DFT results

- AcS$_{3}$Th (space group Pnma): r2SCAN+rVV10 net moment per formula unit 0.00 μB
- FeIr$_{8}$ (space group I4/mmm): DFT-r2SCAN net moment per formula unit 1.8 μB
- MnO$_{6}$SnSr$_{2}$ (space group P-3m1): PBE0 (remark: not the ground state) net moment per formula unit 3.0 μB
- Cu3GeSe4 (space group I-42m): r2SCAN+rVV10 net moment per formula unit 0.00 μB
- CoNiSn (space group Cmcm): DFT-PBEsol (remark: another spin order may be lower) net moment per formula unit 0.87 μB
- Li3MgTcO6 (space group C2): r2SCAN+rVV10 net moment per formula unit 0.00 μB
- orthorhombic P$_{2}$Si (space group Pnma): DFT-r2SCAN net moment per formula unit 0.00 μB
- alpha-MnMoO$_{4}$ (space group C2/m): r2SCAN+U net moment per formula unit 0.00 μB
- cubic double perovskite NiO$_{6}$Sr$_{2}$W: DFT-PBEsol (remark: other calculations of this phase find no net moment) net moment per formula unit 2.0 μB
- MnNi$_{7}$ (space group Fm-3m): DFT-r2SCAN net moment per formula unit 8.57 μB
- Bi$_{2}$O$_{5}$V (space group Imm2): r2SCAN+U net moment per formula unit 0.00 μB
- C$_{3}$Cr$_{4}$Ti$_{2}$Zn$_{3}$ (space group C2/c): DFT-r2SCAN net moment per formula unit 0.00 μB
- Hf$_{3}$NTa (space group Pm-3m): DFT-r2SCAN net moment per formula unit 0.00 μB
- AgCuNi$_{4}$ (space group P-1): DFT (LDA) (remark: another spin order may be lower) net moment per formula unit 1.70 μB
- CCuFKO$_{3}$ (space group Pmc2$_{1}$): DFT-r2SCAN net moment per formula unit 0.00 μB
- In$_{2}$NSc$_{6}$ (space group Fm-3m): DFT-r2SCAN (remark: the magnetic order is undecided) net moment per formula unit 2.14 μB
- CrO$_{4}$Sb (space group I4$_{1}$md): r2SCAN+U net moment per formula unit 0.00 μB
- Ba$_{2}$BiO$_{6}$Tl (space group R-3): DFT-r2SCAN net moment per formula unit 0.00 μB
- CuRh2O4 (space group Fd-3m): DFT-PBE net moment per formula unit 0.80 μB
- Be3Sb2P4 (space group P21): r2SCAN+rVV10 net moment per formula unit 0.00 μB
- NiO$_{3}$Se (space group Pnma): DFT-r2SCAN net moment per formula unit 0.00 μB
- MnPt (space group Pm-3m): DFT-PBEsol (remark: not the ground state) net moment per formula unit 4.46 μB